Calculated properties

Compound & Space group & Case & Functional & Mean radial shift ⟨Δr⟩ of the defect's first neighbours (negative if inward) [Å] & Maximum displacement of a host atom from its unrelaxed position [Å] \\
\hline
YIn3 & C2/m, monoclinic & neutral yttrium-site vacancy (site 2 of 2), 36-atom cell & r²SCAN & -0.126 & 0.147 \\
Na2AgCl3 & I4/mmm, tetragonal & neutral sodium-site vacancy, 30-atom cell & r²SCAN & 0.125 & 0.302 \\